r2SCAN meta-GGA run on ZrTiBi [Cmcm] finished: unit-cell volume (Z = 4) = 258.2 Å³
GFN1-xTB (tight binding) run on ordered InSb0.25As0.75 [#215] finished: unit-cell volume = 237.8 Å³, number of atoms in the cell = 8
r2SCAN+rVV10 run on CsGeSb [#156] finished: unit-cell volume (Z = 1) = 106.1 Å³
MACE-MPA-0 (machine-learned potential) run on SrMgPtGa2 [Imm2] finished: unit-cell volume (10 atoms) = 219.6 Å³